DFT results

## Pb2CuMgO4 (lead copper magnesium oxide) (space group P4/mmm)
MACE-MPA-0 (machine-learned potential) results
unit cell volume (Z = 1): 133.0 Å³

## CaB2C (space group R-3m)
r2SCAN meta-GGA results
unit cell volume (hexagonal axes): 424.1 Å³
number of atoms in the cell: 36
volume per atom: 11.78 Å³

## RbPO3 (space group P21/c)
DFT (PBE) results
unit cell volume (20 atoms): 352.8 Å³

## CuAl3P2Se2 (space group P-4m2)
r2SCAN meta-GGA results
unit cell volume: 168.0 Å³
number of formula units Z: 1

## HfPtS2Se2 (space group Pm)
rev-vdW-DF2 results
unit cell volume (6 atoms): 129.7 Å³

## Zn7S2Se2Te3 (space group R3m)
Stillinger-Weber (force field) results
unit cell volume (hexagonal axes): 1029 Å³
number of formula units Z: 3

## rock-salt CoO (space group Fm-3m)
r2SCAN meta-GGA results
remark: not the ground state
unit cell volume (Z = 4): 75.05 Å³
volume per atom: 9.382 Å³

## Ba2TiSnO6 (barium titanium tin oxide) (space group Fm-3m)
r2SCAN meta-GGA results
unit cell volume: 537.8 Å³
number of formula units Z: 4

## Zn3MoO6 (zinc molybdenum oxide) (space group P-42_1m)
r²SCAN+rVV10 results
unit cell volume: 231.4 Å³
number of atoms in the cell: 20

## YNbS4 (yttrium niobium sulfide) (space group I4_1/a)
r2SCAN meta-GGA results
unit cell volume (24 atoms): 550.6 Å³

## YIrC2 (yttrium iridium carbide) (space group Amm2)
r2SCAN meta-GGA results
unit cell volume: 108.5 Å³
number of formula units Z: 2

## Mn2NiO3 (manganese nickel oxide) (space group P-3m1)
DFT (PBE) results
unit cell volume (6 atoms): 61.48 Å³
volume per atom: 10.25 Å³

## InAlNAs (space group P3m1)
r2SCAN meta-GGA results
unit cell volume (4 atoms): 75.19 Å³

## intermetallic MoWIrCu (space group F222)
HSE06 hybrid DFT results
unit cell volume: 226.6 Å³
number of formula units Z: 4

## ZnC2N3 (space group C2/m)
r²SCAN+rVV10 results
unit cell volume (24 atoms): 412.6 Å³

## Zr5In2Ge2 (zirconium indium germanide) (space group Cmce)
r2SCAN meta-GGA results
unit cell volume: 771.8 Å³
number of atoms in the cell: 36
volume per atom: 21.44 Å³

## intermetallic ScZrRuIn (space group P4mm)
DFT (PBEsol) results
unit cell volume (4 atoms): 75.61 Å³
volume per atom: 18.90 Å³

## intermetallic ZrNbV4 (space group F-43m)
PET-OMAD-S (machine-learned potential) results
unit cell volume: 366.3 Å³
number of atoms in the cell: 24

## 1T-tin(IV) selenide (space group P-3m1)
revPBE+D3 results
unit cell volume: 74.22 Å³
number of formula units Z: 1

## ZnBeS2 (zinc beryllium sulfide) (space group P3m1)
r2SCAN meta-GGA results
unit cell volume: 68.00 Å³
number of atoms in the cell: 4

## Co4AlSi (space group P-6m2)
SevenNet-0 (machine-learned potential) results
unit cell volume: 66.22 Å³
number of atoms in the cell: 6
volume per atom: 11.04 Å³

## GeZnO2 (space group P3m1)
DFT (PBE) results
remark: doubtful
unit cell volume: 63.62 Å³
number of atoms in the cell: 4
volume per atom: 15.91 Å³

## Ga2Al2PAs3 (space group Fmm2)
MS1 results
unit cell volume (32 atoms): 719.6 Å³

## BiAsSe (space group C2/m)
r²SCAN+D3(BJ) results
unit cell volume: 331.3 Å³
number of formula units Z: 4

## MgSr2TeO6 (space group P4/mmm)
r2SCAN meta-GGA results
unit cell volume (Z = 1): 129.4 Å³
volume per atom: 12.94 Å³

## LuWN3 (lutetium tungsten nitride) (space group P2_1/m)
DFT (PBEsol) results
unit cell volume (10 atoms): 146.6 Å³

## CrRu3Si3Te (space group R3)
r2SCAN meta-GGA results
unit cell volume (hexagonal axes): 353.8 Å³
number of formula units Z: 3
volume per atom: 14.74 Å³

## TeO2 (space group P42/mnm)
PBEsol+D3(BJ) results
unit cell volume (6 atoms): 84.26 Å³

## intermetallic WGa12 (space group Im-3)
r2SCAN meta-GGA results
remark: doubtful
unit cell volume: 460.0 Å³
number of atoms in the cell: 26

## BaCd2 (space group Imma)
r2SCAN meta-GGA results
unit cell volume (12 atoms): 382.0 Å³

## CsCu3Se3 (cesium copper selenide) (space group Pm-3n)
r2SCAN meta-GGA results
unit cell volume (14 atoms): 318.4 Å³

## Ga3AsSb2 (space group I-4m2)
PBE+D3 results
unit cell volume (Z = 2): 330.4 Å³